Calculated properties

r2SCAN+U+rVV10 predicts that CrP5O15 (space group Pc) has an energy above the convex hull of 121 meV atom⁻¹ and a ρ of 2.66 g/cc. r2SCAN+rVV10 gives C2H8AgClN2O4 (space group P21/c) an elastic constant C<sub>46</sub> of -0.8 GPa. r2SCAN+rVV10 gives a face-centered cubic Rh(100)/Co2Si-type Ni<sub>2</sub>Ge(001) junction a work of interfacial separation of 4.08 J m⁻², a minimum interfacial distance of 2.27 angstrom and a V<sub>CPD</sub> of 0.399 eV. PET-OMAD-S (machine-learned potential) predicts that a Sc-on-Zr substitution (site 1 of 2) in Hf<sub>3</sub>Zr<sub>4</sub>TaN<sub>8</sub> (space group #166) (1 in 8) has a substitution energy of -0.72 eV. r2SCAN+rVV10 predicts that a defect chalcopyrite ZnIn<sub>2</sub>Se<sub>4</sub>(001)/cubic Ge(100) junction, lattice match 3 has a work of interfacial separation of 0.899 J m⁻², a minimum interfacial distance of 2.52 angstrom and a dipole-induced potential shift at the interface of -0.118 eV. r2SCAN gives a random alloy of Ca0.75Sr0.25SiO3 (space group P-1) an enthalpy of mixing of 2.4 meV atom⁻¹, a mixing enthalpy interaction parameter of 0.065 eV per shared site, a ρ of 3.29 g/cc and a relative volume of mixing ΔV<sub>mix</sub>/V<sub>Vegard</sub> of 0.1 %. r2SCAN+rVV10 shifted to the HSE06 gap gives KTlIn<sub>2</sub>Cl<sub>8</sub> (space group #82) a zero-frequency electronic refractive index of 1.78, an optical permittivity ε<sub>opt</sub> of 3.15, a 589 nm refractive index of 1.81, a long-wavelength birefringence of 0.010, a 589 nm birefringence of 0.010 and an Abbe coefficient of 29. r2SCAN+rVV10 gives Ta<sub>3</sub>Al<sub>3</sub>Bi<sub>4</sub> (space group #191) a net spin moment of 0.00 μB/atom. r2SCAN+rVV10 predicts that MoTeS on HfSe2 has an interlayer binding energy per unit area of 15.61 meV/Å², a van der Waals gap of 3.372 angstrom and an interface dipole (ID) of 0.036 eV. r2SCAN+rVV10 gives SeAtCl (space group #1) a mean Se Bader volume of 28.1 Å³, a mean At Bader volume of 46.4 Å³ and a mean Cl Bader volume of 32.0 Å³. r2SCAN predicts that Ti<sub>12</sub>GaAl<sub>3</sub> (space group #47) has a 3p-projected electron count per Al site in the occupied bands of 2.7 and a mean energy of the filled aluminum 3p states measured from the Fermi level of -2.32 eV. HSE06 gives Na<sub>2</sub>Ho<sub>2</sub>B<sub>2</sub>TeO<sub>10</sub> (space group #14) (remark: 4f levels left out) a calculated min. direct gap of 5.08 eV, a calculated electronic band gap E<sub>g</sub> with SOC included of 5.03 eV and a calculated direct gap E<sub>g</sub>,dir with spin-orbit coupling included of 5.08 eV. r2SCAN predicts that ZrNi2Si2 (space group I4/mmm) has a Drude plasma frequency of 5.4 eV, an rms Fermi velocity of 0.54 ×10⁶ m/s, a density of states at the Fermi level for both spins of 0.51 per eV per atom, a total e–ph coupling constant of 0.30, a transport electron-phonon coupling constant of 0.33 and a λ<sub>tr</sub>-weighted median phonon energy of 19 meV. r2SCAN+rVV10 with HSE06 band edges gives ReO3-type ScF<sub>3</sub>(110) covered by monoclinic MgWO<sub>4</sub>(110) a valence band offset E<sub>v</sub>(MgWO<sub>4</sub>) − E<sub>v</sub>(ScF<sub>3</sub>) of 2.62 eV and a conduction band offset E<sub>c</sub>(MgWO<sub>4</sub>) − E<sub>c</sub>(ScF<sub>3</sub>) of -1.36 eV. r2SCAN gives YPdCuGa<sub>2</sub> (space group #119) an elastic constant C<sub>11</sub> of 128 GPa, an elastic constant C<sub>12</sub> of 87.4 GPa, an elastic constant C<sub>13</sub> of 98.7 GPa, an elastic constant C<sub>33</sub> of 146 GPa, an elastic constant C<sub>44</sub> of 39.1 GPa and an elastic constant C<sub>66</sub> of 35.6 GPa. r2SCAN predicts that TiTa(PO<sub>4</sub>)<sub>3</sub> (space group #148) has a formation enthalpy of -2.76 eV/atom. r2SCAN+SOC predicts that holes in DyAsS (space group Pnma) (remark: The undoped crystal's own electrons and holes change the coefficient by 10 μV/K or more up to 10¹⁹ per cm³ at 300 K, up to 10¹⁹ at 600 K and up to 10²⁰ at 900 K, and the second set's often at heavier doping and lower temperature too. Those values, of which some even have their sign reversed, hang on the gap, and on giving electrons and holes the same relaxation time. r2SCAN usually makes a gap too narrow. In the DFT code and without spin-orbit coupling, HSE06 gives these bands a gap of 0.03 eV) has a peak τ-scaled power factor σS²/τ at 300 K of 23 ×10¹⁰ W/(m K² s), a peak τ-scaled power factor σS²/τ at 600 K of 56 ×10¹⁰ W/(m K² s) and a peak τ-scaled power factor σS²/τ at 900 K of 79 ×10¹⁰ W/(m K² s). WC predicts that Pd<sub>9</sub>Ag<sub>2</sub>Sn (space group #123) has an electronic density of states near the Fermi level (within about 0.4 eV) of 0.874 states/eV per atom. GW (G0W0 from r2SCAN) predicts that Ga<sub>3</sub>Al<sub>2</sub>P<sub>4</sub>Sb (space group #44) (+4.5% biaxial strain in the (001) plane, other dimensions held) has a calculated direct band gap of 1.512 eV. r2SCAN gives Cu<sub>4</sub>AuZn<sub>8</sub> (space group #139) a reflectivity (450 nm) of 77 %, a reflectivity (550 nm) of 75 %, a reflectivity (633 nm) of 75 % and a reflectivity (650 nm) of 75 %. r2SCAN predicts that Pd<sub>3</sub>Au<sub>2</sub>In<sub>3</sub> (space group #193) has a closest Pd–In contact distance of 2.67 angstrom and an Au–Au nearest-neighbor distance of 2.72 angstrom. HSE12s predicts that TaVRu<sub>2</sub> (space group #123) has a stiffness matrix element C44 of 89.42 GPa. r2SCAN gives CoInSn4 (space group C2/c) a density of states at the Fermi energy including spin-orbit interaction of 0.42 per eV per atom. r2SCAN+rVV10 gives a cubic SiGe(110)/hexagonal CaTa<sub>4</sub>O<sub>11</sub>(11-20) junction a work of interfacial separation of 1.16 J m⁻², a minimum interfacial distance of 1.64 angstrom and a dipole-induced potential shift at the interface of -0.60 eV.